DFT results

Q: What does DFT-HSE06 give for BaSrPbF6 in Imm2?
A: The cell volume V is 322.3 Å³, the number of atoms in the cell is 18 and the volume per atom is 17.91 Å³.

Q: What does DFT-r2SCAN give for Ba6ZrO8 in Fm-3m?
A: The cell volume V is 1251 Å³, the number of atoms in the cell is 60 and the volume per atom is 20.85 Å³.

Task: estimate the DFT-r2SCAN result for La2Ti3O9 in P-3c1.
Answer: cell volume V 349.2 Å³, number of atoms in the cell 28 and volume per atom 12.47 Å³

Task: estimate the DFT-PBEsol result for Zr2WMoN4 in Cm.
Answer: cell volume V 174.6 Å³, number of formula units Z 2 and volume per atom 10.91 Å³

Q: What does DFT-HSE06 give for V4CrFe in P4/mmm?
A: The cell volume V (Z = 1) is 72.33 Å³.

Q: What does PET-OMat-S (machine-learned potential) give for ilmenite-type LiTaO3 in R-3?
A: The cell volume V (hexagonal axes, 30 atoms) is 346.2 Å³.

Task: estimate the DFT-PBEsol result for CdCu2O3 in Pmmn.
Answer: cell volume V (Z = 2) 141.8 Å³

Task: estimate the PET-OMAD-S+D3(BJ) (machine-learned potential) result for hexagonal CdSe.
Answer: cell volume V (Z = 2) 109.0 Å³

Task: estimate the DFT-r2SCAN result for Li2FeCr3O8 in C2/m.
Answer: cell volume V (28 atoms) 275.5 Å³

Q: What does revTPSS give for tetragonal Fe2B?
A: The cell volume V is 104.9 Å³ and the number of formula units Z is 4.

Task: estimate the r2SCAN+U+rVV10 result for Rb2GaTiBr6 in P21/c.
Answer: cell volume V (20 atoms) 649.2 Å³ and volume per atom 32.46 Å³

Q: What does PW91 give for wurtzite InN in P63mc?
A: The cell volume V (4 atoms) is 64.32 Å³.